With r2SCAN, we obtain for ordered Sn₀.₂₅Ge₀.₂₅Si₀.₅ (I4̄2d, tetragonal) (600 K) a phonon thermal conductivity of 25 W/m·K, an isotopically pure lattice thermal conductivity of 28 W/m·K, a κph with boundary scattering for 100 nm grains of 9.3 W/m·K, a thermal diffusivity α (lattice only) of 15 mm²/s, a CV of 1.66 MJ/(m³ K) and a heat-capacity-weighted relative anharmonic linewidth (% of phonon frequency) of 0.51.
Calculations on a V_Pd center in BiCuPdSe₃ (P2₁2₁2₁, orthorhombic) with r2SCAN with HSE06 band edges yield an ε(+2/0) − Ev of 0.20 eV, an Ec − ε(+2/0) of 0.81 eV, an ε(0/-2) − Ev of 0.45 eV and an Ec − ε(0/-2) of 0.55 eV.
Calculations on Na3CoGa3O8 (R-3m) with r2SCAN+SOC yield a Co orbital magnetic moment (spin quantization axis along c) of 0.013 Bohr magnetons and a local orbital moment on Co for spin quantisation along the a axis of 0.052 Bohr magnetons.
With PBEsol, we obtain for Sr₆Ga₂O (Fm3̄m, cubic) (remark: without LO-TO splitting) a highest optical phonon frequency at Γ of 271 1/cm.